r²SCAN run on ZrMn6AlSn5 (space group P-6m2) finished: V/N = 18 Å³/atom